Calculated properties

PET-MAD, harmonic, on a structure that the potential relaxed and DFT didn't gives La3MoAs5 (P2_1/c) an ω_upper/ω_lower of the lowest phonon gap (MLIP, 1 if none) of 1.09, a zero-point energy from a machine-learned potential of 26.1 meV/atom and a vibrational entropy at 298 K from a machine-learning potential of 335.7 J/(mol K).

PBEsol+DMFT gives AgCoTe2 (R-3m) a Sommerfeld coefficient γ of 5.016 mJ/(mol K²).

DFT (r2SCAN) gives AgCuF3 (P4/mbm) a convex hull distance ΔE_hull of 26 meV/atom, an energy of cohesion of 3.43 eV atom⁻¹, an electronic density of states at the Fermi level N(E_F) of 0.21 per eV per atom, a γ_bare of 2.50 mJ/(mol K²) and a density of 6.26 g cm⁻³.

DFT (r2SCAN) gives LaPt3Al2 (Cmcm) a convex hull distance ΔE_hull of 31 meV/atom, an energy of cohesion of 5.85 eV atom⁻¹, an electronic density of states at the Fermi level N(E_F) of 0.51 per eV per atom, a γ_bare of 7.14 mJ/(mol K²), a density of 11.4 g cm⁻³ and a formation energy with SOC of -1.128 eV atom⁻¹.

r²SCAN+rVV10 gives amorphous In14Te86 (remark: a learned potential made the glass) a vibrational entropy S_vib at 300 K of 6.13 k_B per atom and a zero-point energy per atom of 16.6 meV/atom.

r²SCAN+rVV10 gives La3SbAs2 (Immm) a convex hull distance ΔE_hull of 24 meV/atom, an energy of cohesion of 5.31 eV atom⁻¹, an electronic density of states at the Fermi level N(E_F) of 0.05 per eV per atom, a γ_bare of 0.66 mJ/(mol K²), a density of 6.10 g cm⁻³ and a formation energy with SOC of -1.709 eV atom⁻¹.

DFT (r2SCAN) predicts that YRhGe3 (Pmn21) has a convex hull distance ΔE_hull of 99 meV/atom, an energy of cohesion of 4.86 eV atom⁻¹, an electronic density of states at the Fermi level N(E_F) of 0.25 per eV per atom, a γ_bare of 2.90 mJ/(mol K²) and a density of 7.06 g cm⁻³.

PBEsol+DMFT predicts that ZnV2O4 (I4_1/amd) (under 6 GPa pressure) has a Sommerfeld coefficient γ of 24.031 mJ/(mol K²).

DFT (r2SCAN) gives Cu2Au6Al (Fmmm) a convex hull distance ΔE_hull of 0.0 meV/atom, an energy of cohesion of 3.70 eV atom⁻¹, an electronic density of states at the Fermi level N(E_F) of 0.28 per eV per atom, a γ_bare of 6.03 mJ/(mol K²), a density of 15.55 g cm⁻³ and a formation energy with SOC of -0.160 eV atom⁻¹.

DFT (r2SCAN) gives TiIr2Be (Fm-3m) a convex hull distance ΔE_hull of 0.0 meV/atom, an energy of cohesion of 6.57 eV atom⁻¹, an electronic density of states at the Fermi level N(E_F) of 0.018 per eV per atom, a γ_bare of 0.16 mJ/(mol K²), a density of 14.13 g cm⁻³ and a formation energy with SOC of -0.872 eV atom⁻¹.

PET-OMAD-S (machine-learned potential) gives Ir2Ru (Immm) a lowest zone-center optical phonon frequency (negative if imaginary) of 132.9 1/cm, a mean coefficient of linear thermal expansion at T = 300 K of 6.287 10⁻⁶/K, a mean Gruneisen parameter ⟨γ⟩ (300 K) of 2.412, a C_P(T = 300 K) of 72.00 J/(mol K) and a S_298.15 of 97.32 J/(mol K).

DFT (r2SCAN) predicts that YMn5Ge3 (Cmcm) has a convex hull distance ΔE_hull of 60 meV/atom, an energy of cohesion of 3.88 eV atom⁻¹, an electronic density of states at the Fermi level N(E_F) of 0.59 per eV per atom, a γ_bare of 12.60 mJ/(mol K²) and a density of 6.21 g cm⁻³.

r²SCAN+rVV10 gives Ba2Ca2BiPO (I4mm) a constant-volume heat capacity (Cv, 50 K) of 65.1 J/(mol K), a constant-volume heat capacity (Cv, 100 K) of 116.9 J/(mol K), a constant-volume heat capacity (Cv, 200 K) of 154.0 J/(mol K), a constant-volume heat capacity (Cv, 298 K) of 164.5 J/(mol K), a constant-volume heat capacity (Cv, 600 K) of 172.2 J/(mol K) and a constant-volume heat capacity (Cv, 1000 K) of 173.6 J/(mol K).

r²SCAN+rVV10 gives a-Te0.52S0.35Ge0.13 (remark: a learned potential made the glass) a vibrational entropy S_vib at 300 K of 5.06 k_B per atom and a zero-point energy per atom of 28.3 meV/atom.

DFT (r2SCAN) gives Ca2Rh5AlSi2 (P4/mbm) a convex hull distance ΔE_hull of 41 meV/atom, an energy of cohesion of 5.31 eV atom⁻¹, an electronic density of states at the Fermi level N(E_F) of 0.26 per eV per atom, a γ_bare of 6.0 mJ/(mol K²) and a density of 7.16 g cm⁻³.

PBEsol+DMFT gives a freestanding sheet of MoVSeTe3 (C2/m) (number of layers: 2) a Sommerfeld coefficient γ of 14.568 mJ/(mol K²).

DFT (r2SCAN) predicts that Cr3AlB4 (Pmmm) has a vibrational entropy at 50 K of 0.8 J/(mol K), a vibrational entropy at 100 K of 12.0 J/(mol K), a vibrational entropy at 200 K of 55.2 J/(mol K), a vibrational entropy at 298 K of 100.8 J/(mol K), a vibrational entropy at 600 K of 210.4 J/(mol K) and a vibrational entropy at 1000 K of 304.8 J/(mol K).

DFT (r2SCAN) gives HfCoAl2 (Cmcm) a convex hull distance ΔE_hull of 20 meV/atom, an energy of cohesion of 5.08 eV atom⁻¹, an electronic density of states at the Fermi level N(E_F) of 0.45 per eV per atom, a γ_bare of 4.24 mJ/(mol K²), a density of 7.93 g cm⁻³ and a formation energy with SOC of -0.516 eV atom⁻¹.

DFT (r2SCAN) gives Mg2CuAu4In (R-3m) a convex hull distance ΔE_hull of 32 meV/atom, an energy of cohesion of 3.30 eV atom⁻¹, an electronic density of states at the Fermi level N(E_F) of 0.25 per eV per atom, a γ_bare of 4.80 mJ/(mol K²), a density of 12.24 g cm⁻³ and a formation energy with SOC of -0.377 eV atom⁻¹.

PET-OMAD-S (machine-learned potential) gives B2 YAg a mean coefficient of linear thermal expansion at T = 300 K of 16.34 10⁻⁶/K, a mean Gruneisen parameter ⟨γ⟩ (300 K) of 1.879, a C_P(T = 300 K) of 50.22 J/(mol K) and a S_298.15 of 91.92 J/(mol K).

r²SCAN+U+rVV10 predicts that Cs3TlMn2Br9 (P-3m1) has a convex hull distance ΔE_hull of 36 meV/atom, an electronic density of states at the Fermi level N(E_F) of 0.15 per eV per atom, a γ_bare of 5.4 mJ/(mol K²), a density of 4.78 g cm⁻³ and a formation energy with SOC of -1.482 eV atom⁻¹.

PBEsol+DMFT predicts that IrCuO3 (C2/m) has a Sommerfeld coefficient γ of 15.350 mJ/(mol K²).

DFT (r2SCAN) predicts that Sr3Pd3Ag (Cmcm) has a convex hull distance ΔE_hull of 14 meV/atom, an energy of cohesion of 3.49 eV atom⁻¹, an electronic density of states at the Fermi level N(E_F) of 0.39 per eV per atom, a γ_bare of 6.44 mJ/(mol K²) and a density of 6.44 g cm⁻³.

PBEsol+DMFT predicts that Co3Al (Fm-3m) has a Sommerfeld coefficient γ of 102.36 mJ/(mol K²).